First-principles data

crystal; space group; theory; result
orthorhombic EuAu2; Imma, #74; r²SCAN; "plasma frequency 4.04 eV; r.m.s. Fermi speed 6.06 ×10⁵ m/s; ρ0λ product 19.9 ×10⁻¹⁶ Ω m²; minimum plasma energy ħω_p 3.53 eV; maximum plasma energy ħω_p 4.43 eV; product of resistivity and electron mean free path along the most favourable axis 16.1 ×10⁻¹⁶ Ω m²"
tetragonal TaCrIr2; I4/mmm, #139; r²SCAN; "plasma frequency 3.43 eV; r.m.s. Fermi speed 3.12 ×10⁵ m/s; ρ0λ product 14.8 ×10⁻¹⁶ Ω m²; minimum plasma energy ħω_p 3.11 eV; maximum plasma energy ħω_p 3.58 eV; product of resistivity and electron mean free path along the most favourable axis 13.9 ×10⁻¹⁶ Ω m²"
cubic ZrCo4Au; F-43m, #216; r²SCAN; "plasma frequency 3.78 eV; r.m.s. Fermi speed 2.70 ×10⁵ m/s; ρ0λ product 11.1 ×10⁻¹⁶ Ω m²; current spin polarization 41 %"
monoclinic NbFePt4; C2/m, #12; r²SCAN; "plasma frequency 4.50 eV; r.m.s. Fermi speed 4.70 ×10⁵ m/s; ρ0λ product 12.9 ×10⁻¹⁶ Ω m²; minimum plasma energy ħω_p 3.90 eV; maximum plasma energy ħω_p 5.48 eV; product of resistivity and electron mean free path along the most favourable axis 9.40 ×10⁻¹⁶ Ω m²"
tetragonal Sc5Bi4; I4/m, #87; r2SCAN+rVV10; "plasma frequency 1.25 eV; r.m.s. Fermi speed 1.88 ×10⁵ m/s; ρ0λ product 63.2 ×10⁻¹⁶ Ω m²; minimum plasma energy ħω_p 0.74 eV; maximum plasma energy ħω_p 1.89 eV; product of resistivity and electron mean free path along the most favourable axis 29.2 ×10⁻¹⁶ Ω m²"
monoclinic RbAuScTe3; P2_1/m, #11; r2SCAN+rVV10; "plasma frequency 2.30 eV; r.m.s. Fermi speed 4.79 ×10⁵ m/s; ρ0λ product 46.4 ×10⁻¹⁶ Ω m²; minimum plasma energy ħω_p 0.25 eV; maximum plasma energy ħω_p 3.02 eV; product of resistivity and electron mean free path along the most favourable axis 26.0 ×10⁻¹⁶ Ω m²"
monoclinic La4CuTe3; P2/c, #13; r2SCAN+rVV10; "plasma frequency 1.59 eV; r.m.s. Fermi speed 2.17 ×10⁵ m/s; ρ0λ product 45.4 ×10⁻¹⁶ Ω m²; minimum plasma energy ħω_p 1.27 eV; maximum plasma energy ħω_p 1.91 eV; product of resistivity and electron mean free path along the most favourable axis 33.7 ×10⁻¹⁶ Ω m²"
Rb3Y2ZrS6; C2/m; r2SCAN+rVV10; "plasma frequency 1.97 eV; r.m.s. Fermi speed 3.10 ×10⁵ m/s; ρ0λ product 41.8 ×10⁻¹⁶ Ω m²; minimum plasma energy ħω_p 1.26 eV; maximum plasma energy ħω_p 2.25 eV; product of resistivity and electron mean free path along the most favourable axis 32.6 ×10⁻¹⁶ Ω m²"
orthorhombic Mg2CrRh3; Cmmm, #65; r²SCAN; "plasma frequency 3.78 eV; r.m.s. Fermi speed 4.72 ×10⁵ m/s; ρ0λ product 17.1 ×10⁻¹⁶ Ω m²; minimum plasma energy ħω_p 3.59 eV; maximum plasma energy ħω_p 3.90 eV; product of resistivity and electron mean free path along the most favourable axis 16.0 ×10⁻¹⁶ Ω m²"
Y3Fe2Ge3; Cmcm; r²SCAN; "plasma frequency 1.80 eV; r.m.s. Fermi speed 2.29 ×10⁵ m/s; ρ0λ product 37.0 ×10⁻¹⁶ Ω m²; minimum plasma energy ħω_p 0.78 eV; maximum plasma energy ħω_p 2.21 eV; product of resistivity and electron mean free path along the most favourable axis 24.8 ×10⁻¹⁶ Ω m²"
Li4BaAg2; P42/mnm; r²SCAN; "plasma frequency 3.70 eV; r.m.s. Fermi speed 4.62 ×10⁵ m/s; ρ0λ product 18.0 ×10⁻¹⁶ Ω m²; minimum plasma energy ħω_p 3.66 eV; maximum plasma energy ħω_p 3.76 eV; product of resistivity and electron mean free path along the most favourable axis 18.0 ×10⁻¹⁶ Ω m²"
rhombohedral Pt3InB; R-3m, #166; r²SCAN; "plasma frequency 5.34 eV; r.m.s. Fermi speed 8.61 ×10⁵ m/s; ρ0λ product 15.7 ×10⁻¹⁶ Ω m²; minimum plasma energy ħω_p 4.34 eV; maximum plasma energy ħω_p 6.92 eV; product of resistivity and electron mean free path along the most favourable axis 9.55 ×10⁻¹⁶ Ω m²"